Simulation summary

Q: What does CHGNet 0.3.0 (machine-learned potential) give for LiRhSi₂O₆ [R3, No. 146]?
A: The volume of the conventional unit cell (hexagonal axes) is 258.3 Å³ and the number of formula units Z is 3.

Task: estimate the DFT (PBE) result for Ni₂Pt₂GeSi₃ [Pm, No. 6].
Answer: conventional cell volume 113.4 Å³ and number of formula units Z 1

Task: estimate the PET-OMat-S (machine-learned potential) result for SrCaRu₂O₆ (strontium calcium ruthenium oxide) [Fm3̄m, No. 225].
Answer: unit cell volume 490.3 Å³ and number of formula units Z 4

Task: estimate the DFT (PBE) result for Mg2Pb [Fm-3m].
Answer: unit-cell volume 332.1 Å³ and number of atoms in the cell 12

Task: estimate the r2SCAN+rVV10 result for GaBS2 [P63mc].
Answer: volume of the conventional unit cell (Z = 2) 137.8 Å³

Task: estimate the DFT (PBEsol) result for La9Mn2Sn3 [P-3m1].
Answer: cell volume (14 atoms) 401.0 Å³

Task: estimate the r2SCAN meta-GGA result for AgAuSe [Cmcm].
Answer: conventional cell volume (12 atoms) 285.6 Å³ and volume per atom 23.80 Å³

Q: What does r2SCAN+SOC give for Mg₂Ir₃Sb (magnesium iridium antimonide) [P3̄m1, No. 164]?
A: The volume of the unit cell is 92.37 Å³, the number of atoms in the cell is 6 and the volume per atom is 15.39 Å³.

Q: What does DFT (PBE) give for HfTa₂NbO₈ (hafnium tantalum niobium oxide) [Imm2, No. 44]?
A: The conventional cell volume (Z = 2) is 293.0 Å³ and the volume per atom is 12.21 Å³.

Q: What does DFT (PBE) give for A15 Mo₃Al [Pm3̄n, No. 223]?
A: The conventional cell volume is 122.5 Å³ and the number of atoms in the cell is 8.

Q: What does r2SCAN meta-GGA give for ordered Si₀.₅Sn₀.₅ [C2/c, No. 15]?
A: The cell volume V is 393.2 Å³ and the number of atoms in the cell is 16.

Q: What does r2SCAN meta-GGA give for Al₃In₃P₂N₃Sb [Pmm2, No. 25]?
A: The cell volume is 219.9 Å³ and the number of atoms in the cell is 12.

Task: estimate the r2SCAN+SOC result for Ba₃HfZr₂As₆ (barium hafnium zirconium arsenide) [C2/m, No. 12].
Answer: unit cell volume (Z = 2) 644.8 Å³

Task: estimate the optB86b-vdW result for cobalt triphosphide skutterudite.
Answer: unit cell volume 457.3 Å³ and number of atoms in the cell 32

Q: What does r2SCAN+rVV10 give for Ti5SiSb2 [I4/mcm]?
A: The volume of the unit cell is 547.8 Å³ and the number of atoms in the cell is 32.

Q: What does PET-MAD-S 1.6 (machine-learned potential) give for ordered PbHgSe₀.₅Te₁.₅ [Pmm2, No. 25]?
A: The unit cell volume (8 atoms) is 243.9 Å³.

Task: estimate the DFT-LDA result for LiAgS [F-43m].
Answer: conventional cell volume (12 atoms) 197.3 Å³

Q: What does DFT (PBEsol) give for the Ta-Nb-Ru compound TaNb₅Ru₆ [Immm, No. 71]?
A: The cell volume V (24 atoms) is 371.5 Å³.

Task: estimate the r2SCAN meta-GGA result for Ca₂RuBiO₆ (calcium ruthenium bismuth oxide) [C2/m, No. 12].
Answer: unit-cell volume 270.8 Å³, number of formula units Z 2 and volume per atom 13.54 Å³

Task: estimate the DFT (PBE) result for Cs₂Pt (cesium platinide) [Pnma, No. 62].
Answer: cell volume V 504.4 Å³ and number of formula units Z 4

Q: What does DFT-LDA give for the Cu-Au-Sn compound Cu₄AuSn [C2, No. 5]?
A: The unit cell volume (12 atoms) is 162.1 Å³ and the volume per atom is 13.51 Å³.

Task: estimate the DFT (PBE) result for Pb₂TiSiO₆ [P4/mmm, No. 123].
Answer: unit cell volume 114.8 Å³ and number of formula units Z 1

Q: What does r2SCAN+rVV10 give for CuGeAsS [Pmn21]?
A: The volume of the conventional unit cell is 158.7 Å³, the number of formula units Z is 2 and the volume per atom is 19.84 Å³.

Task: estimate the r2SCAN meta-GGA result for LiMgN (lithium magnesium nitride) [P4₂/mmc, No. 131].
Answer: unit cell volume (Z = 6) 183.4 Å³